Formula, Space group, Method, Result
Cd3Al2O6, R3m, PBE, cell volume V (hexagonal axes) 429.4 Å³; number of atoms in the cell 33; volume per atom 13.01 Å³
HfSi3C2Ge2, P3m1, r2SCAN+rVV10, cell volume V (8 atoms) 119.5 Å³; volume per atom 14.94 Å³